Computed values

| crystal | symmetry | system | method | remark | result |
|---|---|---|---|---|---|
| monoclinic BaCuZnF7 | P21/c | - | DFT (r2SCAN) | - | energy above the convex hull 0.0 meV per atom; crystal binding energy relative to isolated atoms 4.12 eV/atom; ρ_calc 5.16 g/cm^3 |
| trigonal W2MoSiC4 | P3m1 | biaxially strained by -3% in the (0001) plane | r2SCAN+rVV10 | - | electronic density of states near the Fermi level (within about 0.4 eV) 0.454 states/eV per atom |
| orthorhombic Ag3Sn(100) on top of hexagonal Hf2S(0001) | - | - | r2SCAN+rVV10 | - | interface separation energy 2.90 J/m2; closest atomic contact across the interface 2.82 angstrom; contact potential difference Φ(Ag3Sn) − Φ(Hf2S) 0.03 eV |
| rhombohedral Ga2TeS | R3m | - | DFT (PBEsol) | without LO-TO splitting | highest Γ-point phonon frequency 198 cm⁻¹ |
| orthorhombic BaGa2B2O7 | Cmcm | - | DFT (r2SCAN) | - | static εr 8.2 |
| tetragonal Ni6GeSi | P4/mmm | - | DFT (r2SCAN) | - | absorption cross section per unit volume of a small sphere in water from 400 to 700 nm 16 μm²/μm³; absorption cross section per unit volume of a small sphere in water from 700 to 1350 nm 2.2 μm²/μm³ |
| cubic Laves phase CaNi2 | - | - | DFT (r2SCAN) | - | square root of the per-axis mean-square displacement (MSD) of Ca at 298 K 0.091 angstrom; square root of the per-axis mean-square displacement (MSD) of Ni at 298 K 0.083 angstrom |
| tetragonal K2PdF5 | P4/mmm | - | DFT (r2SCAN) | - | K-site Vzz 1.63 ×10²¹ V/m²; asymmetry parameter of the electric field gradient at K 0.73; magnitude of the K quadrupole coupling constant 2.38 MHz; highest nuclear quadrupole resonance frequency of potassium 1.29 MHz |
| HfVSn | P4/nmm | - | DFT (r2SCAN) | - | Hf 5d PDOS at EF (states/eV/Hf atom) 0.54; V 3d PDOS at EF (states/eV/V atom) 0.71; Sn 5s PDOS at EF (states/eV/Sn atom) 0.004; Sn 5p PDOS at EF (states/eV/Sn atom) 0.10 |
| orthorhombic Sr5P9 | Fdd2 | - | DFT (r2SCAN) | - | ρ_calc 3.46 g/cm^3 |
| Y3PdO | Cmcm | - | DFT (r2SCAN) | - | V/N 20.8 Å³/atom |
| tetragonal AgZn2InS4 | I-42m | 300 K | DFT (r2SCAN) | - | κL along a 3.7 W m-1 K-1; lattice contribution to the b-axis thermal conductivity 3.7 W m-1 K-1; lattice thermal conductivity along the c axis 3.3 W m-1 K-1 |
| monoclinic Tl2CuPu3O12 | C2/m | - | DFT (r2SCAN) | - | energy above the convex hull 120 meV per atom; crystal binding energy relative to isolated atoms 4.86 eV/atom; ρ_calc 7.79 g/cm^3; spin-orbit-corrected formation energy per atom -2.044 eV/atom |
| tetragonal Hf4WC2N3 | I4mm | - | DFT (r2SCAN) | - | V/N 11.5 Å³/atom |
| trigonal YMn2O6(20-21) slab | P-31m | - | DFT (r2SCAN) | - | surface energy 0.74 J/m2 |
| rhombohedral K2Ca2(CO3)3 | R3 | - | DFT (r2SCAN) | - | elastic modulus c11 69.4 GPa; elastic modulus c12 38.9 GPa; elastic modulus c13 38.8 GPa; elastic modulus c33 79.6 GPa; elastic modulus c44 27.1 GPa; elastic modulus c14 -5.0 GPa |
| tetragonal Sc4AuZn3 | P4/mmm | - | DFT (r2SCAN) | - | NN Sc–Zn separation 2.87 angstrom; NN Sc–Au separation 2.91 angstrom |
| Ag2HgSiSe3S | Cm | interstitial Cu | the study of a defect (r2SCAN+rVV10, against HSE06's band edges) | - | defect formation energy at mid-gap under the most favorable growth conditions 0.58 eV; formation energy of the interstitial with the Fermi level at midgap, referenced to the pure element 0.42 eV |
| rhombohedral Pt5Cu3 | R-3m | - | DFT (r2SCAN) | - | real part of the dielectric constant at a wavelength of 633 nm -16; dielectric loss factor ε″ at 633 nm wavelength 17 |
| rhombohedral Bi3In3S8 | R-3m | - | r2SCAN+rVV10 | - | unscreened free-electron (Drude) plasma energy 2.91 eV; minimum unscreened plasma energy over polarizations 2.35 eV; first (lowest) plasmon energy 1.03 eV; width of the transparency window above the plasmon 0.00 eV; fraction of incident sunlight absorbed by an opaque specimen 70 %; daylight transmittance of a 10 nm film 60 % |
| monoclinic CsNaAgH3 | P21/m | - | r2SCAN shifted to the HSE06 gap | - | direct absorption onset at α = 1 μm⁻¹ 3.07 eV; calculated absorption onset relative to the band gap 0.13 eV; direct absorption onset at α = 10 μm⁻¹ 3.40 eV; absorption coefficient at 589 nm from direct transitions 0.00 per μm; ideal solar cell efficiency η (thickness L = 0.5 μm, direct absorption) 3.5 % |
| AgCuIn2S4 | I-42m | - | DFT (PBEsol) | - | lowest zone-centre optic mode frequency (negative when imaginary) 48.89 cm⁻¹ |
| cubic Ta6CrAl | Pm-3 | - | DFT (r2SCAN) | - | μ_0M_s 0.11 T; spin polarization at EF -36 % |
| monoclinic MgSnO3 | P21/m | biaxially strained by +3% in the (001) plane | SOGGA11-X | - | calculated minimum direct band gap 5.391 eV |